DFT results

At the r2SCAN+rVV10 level, orthorhombic thorium diselenide (ThSe2) (Pnma, #62) shows a phonon entropy at 50 K of 17.7 J/(mol K), a phonon entropy at 100 K of 48.6 J/(mol K), a phonon entropy at 200 K of 93.0 J/(mol K), a phonon entropy at 298 K of 121.2 J/(mol K), a phonon entropy at 600 K of 172.8 J/(mol K) and a phonon entropy at 1000 K of 210.6 J/(mol K). According to r2SCAN+rVV10, BaCuInSe3 (Cmcm) has a phonon entropy at 50 K of 42.6 J/(mol K), a phonon entropy at 100 K of 109.8 J/(mol K), a phonon entropy at 200 K of 201.0 J/(mol K), a phonon entropy at 298 K of 258.0 J/(mol K), a phonon entropy at 600 K of 361.2 J/(mol K) and a phonon entropy at 1000 K of 437.4 J/(mol K).